Computed values

Within r2SCAN + spin-orbit coupling, MgSnTe₂ (space group P3m1) is found to have a valence-band spin splitting Δv of 200 meV, a conduction-electron spin splitting of 74 meV and a k-linear conduction-band spin-splitting coefficient of 1.1 eV Å.
Within r2SCAN+rVV10, Nd2Pd3Sb4 (space group Pmma) is found to have a formation energy per atom of -0.90 eV atom⁻¹.
Hf₄TaRu₅ (space group P4/mmm) was studied in DFT (r2SCAN), where its interband imaginary permittivity ε″ at 0.5 eV equals 54, its interband imaginary permittivity ε″ at 0.75 eV equals 41, its interband imaginary permittivity ε″ at 1 eV equals 27, its interband imaginary permittivity ε″ at 1.25 eV equals 21, its interband imaginary permittivity ε″ at 1.5 eV equals 19 and its interband imaginary permittivity ε″ at 2 eV equals 22.
chalcopyrite Ga₀.₅Al₀.₅As was studied in r2SCAN + spin-orbit coupling, where its number density of carriers of each sign without doping at 900 K equals 2.7e+15 cm⁻³.
ordered CuSn₀.₅Si₀.₅S₂ (space group P3₁21) (gap: HSE06, wavelength: 589, thickness: 500) was studied in an independent-particle absorption spectrum (r2SCAN, shifted to HSE06's gap), where its calculated energy of the absorption threshold above the fundamental gap equals 0.44 eV, its optical constant n at 589 nm equals 2.95 and its optical birefringence at 589 nm equals 0.095.
Within hybrid DFT (HSE06), As incorporated on the Te sublattice in InSiTe (space group R3̄m) is found to have a (0/-) charge transition level above the VBM of 0.03 eV and a (0/-) charge transition level below the CBM of 0.87 eV.
layered LiTiO2 (space group R-3m) was studied in DFT (r2SCAN), where its density equals 3.95 g/cc, its decomposition energy ΔEd (compound minus competing phases) equals 35 meV/atom, its cohesive energy equals 5.82 eV atom⁻¹ and its density of states at the Fermi energy equals 0.26 per eV per atom. Experimentally, LiTiO2 (Fm-3m) has a density of 3.8 g/cm³ (powder, cubic, disordered Li and Ti).
Within DFT (r2SCAN), a (312)-oriented surface of ordered Hg₀.₂Cd₀.₈Te (space group I4̄) is found to have a surface formation energy of 0.25 J m-2.